Computed values

Calculations on BaB4O7 (space group Pnma) with r2SCAN yield a modulus of rigidity of 127 GPa and a Young modulus of 307 GPa.
With r2SCAN, we obtain for Ta2Nb2C3 (space group C2/m) an ε2^inter(3 eV) of 17 and an ε2^inter(5 eV) of 11.